Calculated properties

Compound  Symmetry  Functional  Remark  Result
Cd₂MnTe₃  Imm2, #44  r²SCAN+rVV10  -  net moment 0.00 μB/formula unit
Hf₅CrN₆  P4/mmm, #123  PBEsol  another spin order may be lower  total spin moment per formula unit 2.55 μB
NbNiAs  Pnma, #62  r2SCAN  -  magnetic moment 0.00 μB per formula unit
Co₃NiGe₄  R3, #146  r2SCAN  -  total magnetic moment 0.00 μB per formula unit
SrCaZr₂N₂S₂F₂  Pmm2, #25  r2SCAN  -  magnetic moment 0.00 μB/formula unit
L12 TiCo₃  -  SOGGA  -  net moment 2.42 μB/formula unit
Ag₂BeSiO₄  Pc, #7  r2SCAN  -  total magnetic moment per formula unit 0.00 μB
CsTiBr₃  P6₃/mmc, #194  optB88-vdW  other calculations of this phase find no net moment  magnetic moment 1.50 μB/formula unit
ScHS  P6₃/mmc, #194  r2SCAN  -  magnetic moment 0.00 μB per formula unit
ZrSi2  Cmcm  PBEsol  -  net moment 0.00 μB/formula unit
Cs5CoO4  I-4  PBE  -  net magnetisation per formula unit 4.27 μ_B
ScPt₂Ni  Cmmm, #65  r²SCAN+rVV10  another spin order may be lower  total magnetic moment per formula unit 0.62 μB
PdNb₂O₆  Immm, #71  r2SCAN  -  total spin moment per formula unit 0.00 μB
MgNi2Pt9Zn4  Pmmm  r2SCAN  -  net moment per formula unit 0.00 μB
BaSbO₃  R-3, #148  r2SCAN  -  magnetic moment per formula unit 0.00 μB
CuHgSI  Pna2₁, #33  r2SCAN  -  magnetic moment per formula unit 0.00 μB
Li4Cu9AlAs2Cl2  P4mm  r2SCAN  -  net magnetic moment 0.00 μB/formula unit
Ru₃Co₂Ag₅  R-3m, #166  r2SCAN  another spin order may be lower  total magnetic moment per formula unit 9.27 μB
Ni4SnBi  I4/mmm  r2SCAN  -  net moment per formula unit 0.00 μB
In2AlAsTe3  Pmm2  HSE06  -  total magnetic moment 0.00 μB per formula unit
Ni24Ru3OsZn4  Pm-3m  r2SCAN  -  magnetic moment 20.50 μB/formula unit
Al₂O₃  Fdd2, #43  r²SCAN+D4  -  magnetic moment 0.00 μB/formula unit
AcN  Fm-3m, #225  HSE06  -  total magnetic moment 0.00 μB per formula unit
HfTa₃Ni₂  P6/mmm, #191  r2SCAN  -  magnetic moment per formula unit 0.00 μB
La2AlNiO6  C2/m  r²SCAN+rVV10  -  net magnetic moment 1.0 μB per formula unit
GeSi  P-3m1, #164  r2SCAN  -  net moment per formula unit 0.00 μB
BeThN₂  I-42d, #122  r²SCAN+rVV10  -  net magnetic moment 0.00 μB per formula unit
LiTiBi  P4/nmm, #129  r²SCAN+rVV10  -  magnetic moment 0.00 μB/formula unit
ZnCrO2  Cmmm  LDA+U  -  net moment per formula unit 0.00 μB
NaTi₂O₄  P2/m, #10  r²SCAN+U  -  magnetic moment per formula unit 0.00 μB
Sc2FeVO6  R3  vdW-DF-C09  another spin order may be lower  net moment per formula unit 5.50 μB
CaFe2O4-type NaCrTiO₄  -  r²SCAN+U  the magnetic order is undecided  magnetic moment per formula unit 3.00 μB